Simulation summary

* tetragonal V3Re [P4/mmm]: mBEEF unit-cell volume 53.51 Å³, number of formula units Z 1, volume per atom 13.38 Å³
* tetragonal Ni18MnO20 [I4/mmm]: r2SCAN+U unit cell volume (Z = 4) 1457 Å³
* hexagonal W2Al5N7 [P-6m2]: PET-OMat-S (machine-learned potential) unit-cell volume 131.4 Å³, number of formula units Z 1, volume per atom 9.384 Å³
* NbO2 [P21/c]: PBE cell volume V (Z = 4) 131.3 Å³
* monoclinic Ag24CAs7HS31 [Cm]: r2SCANh unit-cell volume (128 atoms) 2874 Å³
* cubic LiBC4As4 [P-43m]: PET-OMat-S (machine-learned potential) unit cell volume (Z = 1) 310.3 Å³
* orthorhombic WCoNiCu [Pmmm]: LDA unit cell volume (Z = 1) 46.02 Å³
* orthorhombic Co3NiIn12 [Amm2]: PBEsol unit cell volume (32 atoms) 645.3 Å³
* orthorhombic Cu2ZnTiS4 [Pmn21]: r2SCAN cell volume (Z = 2) 302.3 Å³
* tetragonal YMoGe [P4/nmm]: rMS-RPBEl unit cell volume 119.3 Å³, number of atoms in the cell 6
* orthorhombic Ca2Ga2O5 [Ima2]: HSE06 conventional cell volume 435.6 Å³, number of formula units Z 4, volume per atom 12.10 Å³
* Ba2Sr5 [C2/m]: r2SCAN volume of the conventional unit cell 816.3 Å³, number of atoms in the cell 14